Calculated properties

Sc2CuGa3 (Fmmm) was studied in r2SCAN meta-GGA, where its resistivity × MFP, worst axis equals 14.7 ×10⁻¹⁶ Ω m².